Q: What does LDA give for TiVSiGe (Pm, no. 6)?
A: The unit cell volume (Z = 1) is 55.13 Å³ and the volume per atom is 13.78 Å³.

Task: estimate the PET-MAD-S 1.6 (machine-learned potential) result for AgAu2Cu5 (Cmmm, no. 65).
Answer: unit cell volume (Z = 2) 221.4 Å³

Q: What does r²SCAN give for Hf3Pd2Zn (P4mm, no. 99)?
A: The unit cell volume is 107.8 Å³ and the number of atoms in the cell is 6.

Q: What does PET-MAD-S 1.6 (machine-learned potential) give for Tl3NSeS2 (Cm, no. 8) (remark: doubtful: it relaxed to a cell whose proportions differ from the given one's by over 8%)?
A: The unit cell volume (Z = 2) is 346.5 Å³.

Task: estimate the MS1 result for rutile TiO2.
Answer: unit cell volume (Z = 2) 63.53 Å³ and volume per atom 10.59 Å³

Task: estimate the HSE06 result for FeRuPt4Ni4 (P4mm, no. 99).
Answer: unit cell volume (Z = 1) 132.8 Å³

Task: estimate the PBEsol result for Ba2ZrTiS6 (P-3m1).
Answer: unit cell volume (10 atoms) 233.6 Å³

Q: What does HSEsol give for Li5GaSe4 (Pm, no. 6)?
A: The unit cell volume is 190.3 Å³, the number of atoms in the cell is 10 and the volume per atom is 19.03 Å³.

Q: What does PBE give for Na3BeICl4 (P4/nmm)?
A: The unit cell volume is 484.0 Å³ and the number of atoms in the cell is 18.

Q: What does HSE06 give for RbK5P2 (P3m1)?
A: The unit cell volume is 289.1 Å³ and the number of formula units Z is 1.

Task: estimate the HSE06 result for Rb2NiPdF6 (P4/mmm, no. 123).
Answer: unit cell volume (10 atoms) 150.3 Å³

Task: estimate the BEEF-vdW result for NiC2N2SeS (Cm, no. 8).
Answer: unit cell volume (Z = 2) 256.7 Å³ and volume per atom 18.33 Å³

Task: estimate the r²SCAN result for GeMo2N4 (Cm, no. 8).
Answer: unit cell volume 907.2 Å³ and number of atoms in the cell 84

Task: estimate the r²SCAN+D3(BJ) result for HfZr2TiTe8 (P2/m).
Answer: unit cell volume (12 atoms) 357.3 Å³

Task: estimate the MEAM (force field) result for Co3NiMn4 (Im-3m, no. 229).
Answer: unit cell volume 182.1 Å³ and number of atoms in the cell 16

Task: estimate the PBE result for tetragonal SrHfO3 (I4/mcm).
Answer: unit cell volume 278.0 Å³ and number of formula units Z 4

Q: What does LDA give for Ga4SnSb2Te (I-42m, no. 121)?
A: The unit cell volume (16 atoms) is 450.9 Å³.

Q: What does PBEsol give for In3AlN4 (Cm)?
A: The unit cell volume (16 atoms) is 226.2 Å³.

Task: estimate the MS-PBEl result for NbW4Mo5 (P4/mmm).
Answer: unit cell volume (Z = 1) 158.3 Å³ and volume per atom 15.83 Å³

Q: What does rev-vdW-DF2 give for V2InN (P63/mmc, no. 194)?
A: The unit cell volume is 104.4 Å³, the number of atoms in the cell is 8 and the volume per atom is 13.06 Å³.

Q: What does PBEsol give for Ga4AlAsSb4 (Cm, no. 8)?
A: The unit cell volume is 551.1 Å³, the number of formula units Z is 2 and the volume per atom is 27.55 Å³.

Q: What does PBEsol give for CaVO3 (Cmcm)?
A: The unit cell volume is 330.2 Å³ and the number of formula units Z is 4.

Task: estimate the r²SCAN result for HfNbSn4 (I4/mcm, no. 140).
Answer: unit cell volume 567.8 Å³ and number of formula units Z 4

Q: What does EAM (force field) give for Fe7Ni (I4/mmm)?
A: The unit cell volume is 187.5 Å³ and the number of atoms in the cell is 16.

Q: What does LDA give for Sr2PdAuN (P4/mmm, no. 123)?
A: The unit cell volume is 104.0 Å³ and the number of atoms in the cell is 5.

Q: What does r²SCAN give for alpha-rhombohedral B?
A: The unit cell volume (hexagonal axes) is 260.3 Å³ and the number of atoms in the cell is 36.

Q: What does r²SCAN give for Ac6NpO12 (R-3)?
A: The unit cell volume (hexagonal axes, 57 atoms) is 1040 Å³.

Q: What does PET-OMat-S (machine-learned potential) give for AgTaSe3 (Cmcm, no. 63)?
A: The unit cell volume is 434.4 Å³ and the number of atoms in the cell is 20.

Q: What does r²SCAN give for NiCu3 (I4/mmm, no. 139)?
A: The unit cell volume is 177.9 Å³ and the number of atoms in the cell is 16.

Task: estimate the LDA result for CuSc2O (R3m).
Answer: unit cell volume (hexagonal axes, Z = 3) 163.6 Å³ and volume per atom 13.63 Å³

Task: estimate the r²SCAN+D3(BJ) result for WMoSTe2Se (Pm).
Answer: unit cell volume 137.5 Å³, number of formula units Z 1 and volume per atom 22.92 Å³

Task: estimate the PBEsol result for Ag2HgSnOTe3 (Cm).
Answer: unit cell volume 439.1 Å³ and number of atoms in the cell 16